Computed values

crystal  symmetry  case  theory  result
CsIr3O6  P-31m  -  DFT (r2SCAN)  mean atomic volume 17.9 Å3/atom
CdI3  C2  neutral I vacancy (site 1 of 4), 32-atom cell  DFT (r2SCAN)  total magnetization of the cell 1 μ_B; largest local spin magnetic moment μ_spin 0.207 μ_B
NbCr2P  Cmcm  -  DFT (r2SCAN)  mean atomic volume 13.9 Å3/atom
UNp4S10  I4/m  -  DFT (r2SCAN)  hole effective mass in the ab plane 15 m0; hole mass parallel to the c-axis 3.2 m0